Task: estimate the DFT (r2SCAN) result for MnNi5Zn4 (P4/mmm).
Answer: average QTAIM charge of Mn 0.61 e, average QTAIM charge of Ni -0.30 e and average QTAIM charge of Zn 0.22 e

Q: What does DFT (r2SCAN) give for the Y-Cu-Au compound Y3Cu2Au (P4/mmm, no. 123)?
A: The average QTAIM charge of Y is 1.58 e, the average QTAIM charge of Cu is -1.49 e and the average QTAIM charge of Au is -1.76 e.

Task: estimate the DFT (r2SCAN) result for the Zr-Ni-Sn compound ZrNi2Sn2 (P4/nmm, no. 129).
Answer: average QTAIM charge of Zr 1.57 e, average QTAIM charge of Ni -0.69 e and average QTAIM charge of Sn -0.09 e

Q: What does r²SCAN+rVV10 give for Te3Se (Im-3m, no. 229)?
A: The average QTAIM charge of Te is 0.10 e and the average QTAIM charge of Se is -0.31 e.

Q: What does DFT (r2SCAN) give for the La-Co-Al compound LaCoAl (P21/c, no. 14)?
A: The average QTAIM charge of La is 1.15 e, the average QTAIM charge of Co is -2.13 e and the average QTAIM charge of Al is 0.98 e.

Q: What does DFT (r2SCAN) give for the Ca-Y-Co compound CaY3Co (Pm-3m, no. 221)?
A: The average QTAIM charge of Ca is 1.04 e, the average QTAIM charge of Y is 0.77 e and the average QTAIM charge of Co is -3.37 e.

Q: What does r²SCAN+rVV10 give for C7H3NO4Zn (Pna21, no. 33)?
A: The average QTAIM charge of Zn is 1.40 e, the average QTAIM charge of C is 0.66 e, the average QTAIM charge of O is -1.25 e, the average QTAIM charge of N is -1.34 e and the average QTAIM charge of H is 0.12 e.

Q: What does DFT (r2SCAN) give for the Pd-Pt-Au-In compound PdPtAuIn (F-43m, no. 216)?
A: The average QTAIM charge of Pd is -0.17 e, the average QTAIM charge of Pt is -0.56 e, the average QTAIM charge of Au is -0.21 e and the average QTAIM charge of In is 0.94 e.

Q: What does DFT (r2SCAN) give for La2TiIr4Si3 (P-4m2)?
A: The average QTAIM charge of La is 1.57 e, the average QTAIM charge of Ti is 1.39 e, the average QTAIM charge of Ir is -1.63 e and the average QTAIM charge of Si is 0.67 e.

Task: estimate the DFT (r2SCAN) result for LaNiAl4Ge2 (R-3m).
Answer: average QTAIM charge of La 1.49 e, average QTAIM charge of Ni -3.59 e, average QTAIM charge of Al 1.65 e and average QTAIM charge of Ge -2.25 e

Task: estimate the DFT (r2SCAN) result for the Mg-Pt-Sn compound Mg4Pt5Sn6 (R3m, no. 160).
Answer: average QTAIM charge of Mg 1.60 e, average QTAIM charge of Pt -1.86 e and average QTAIM charge of Sn 0.48 e

Task: estimate the DFT (r2SCAN) result for Cs2LiCuF6 (P-3m1).
Answer: average QTAIM charge of Cs 0.94 e, average QTAIM charge of Li 0.91 e, average QTAIM charge of Cu 1.70 e and average QTAIM charge of F -0.75 e

Q: What does r²SCAN+U give for MgMo2O2(PO4)2 (P1)?
A: The average QTAIM charge of Mg is 1.78 e, the average QTAIM charge of Mo is 2.42 e, the average QTAIM charge of P is 3.89 e and the average QTAIM charge of O is -1.44 e.

Task: estimate the r²SCAN+U result for Ba3Sr5Mo8O24 (P222).
Answer: average QTAIM charge of Ba 1.57 e, average QTAIM charge of Sr 1.64 e, average QTAIM charge of Mo 2.33 e and average QTAIM charge of O -1.32 e

Task: estimate the DFT (r2SCAN) result for the calcium iridium platinum germanide CaIrPtGe2 (I-4m2, no. 119).
Answer: average QTAIM charge of Ca 1.43 e, average QTAIM charge of Ir -0.78 e, average QTAIM charge of Pt -0.85 e and average QTAIM charge of Ge 0.10 e

Q: What does DFT (r2SCAN) give for the Ta-Fe-Ru compound TaFe2Ru (P4mm, no. 99)?
A: The average QTAIM charge of Ta is 1.11 e, the average QTAIM charge of Fe is -0.07 e and the average QTAIM charge of Ru is -0.98 e.